First-principles data

Task: estimate the DFT-r2SCAN result for Fe2NiAl3 (space group Pmmm).
Answer: E_form -0.36 eV/atom